Simulation summary

ordered Ga$_{0.25}$Al$_{0.75}$As$_{0.5}$Sb$_{0.5}$ (space group #156) by r²SCAN → volume of the unit cell (8 atoms) 208.6 Å³
RaPdF4 (space group P42/mmc) by r2SCAN+rVV10 → volume of the unit cell 256.7 Å³, number of atoms in the cell 12